Computed values

r2SCAN predicts that rhombohedral aluminium carbide (#166) has a unit-cell volume (hexagonal axes) of 240.7 Å³ and a number of formula units Z of 3.
WC predicts that CdIn2Se4 (P-42m) has a unit cell volume (Z = 1) of 196.7 Å³.
vdW-DF3-opt2 gives intermetallic YRh2 (#227) a unit cell volume of 419.5 Å³ and a number of formula units Z of 8.
r2SCAN predicts that intermetallic Zr6RuIn2 (#189) has a unit cell volume (9 atoms) of 197.6 Å³.
r2SCAN+rVV10 predicts that intermetallic Ta2Cr3Mn (#166) has a conventional cell volume (hexagonal axes, Z = 3) of 240.2 Å³.
TM predicts that magnesium lanthanum palladium silicide (MgLaPd2Si) (#119) has a conventional cell volume of 194.4 Å³, a number of formula units Z of 2 and a volume per atom of 19.44 Å³.
r2SCAN gives vanadium oxide (V3O4) (#43) a volume of the conventional unit cell of 563.9 Å³, a number of formula units Z of 8 and a volume per atom of 10.07 Å³.
HSE06 gives K2CdGeS4 (#5) a unit cell volume of 441.2 Å³, a number of formula units Z of 2 and a volume per atom of 27.58 Å³.
MACE-MPA-0 (machine-learned potential) gives Th4N2Bi2SO (C222) a unit-cell volume (20 atoms) of 462.4 Å³ and a volume per atom of 23.12 Å³.
HSE06 predicts that tantalum tungsten boride (Ta2WB4) (#71) has a unit cell volume (Z = 2) of 140.7 Å³ and a volume per atom of 10.05 Å³.
LDA+U predicts that lanthanum titanium oxide (LaTi2O6) (#121) has a unit cell volume (Z = 2) of 226.4 Å³.
r2SCAN predicts that intermetallic Ru2Pt (#139) has a cell volume (Z = 2) of 84.66 Å³.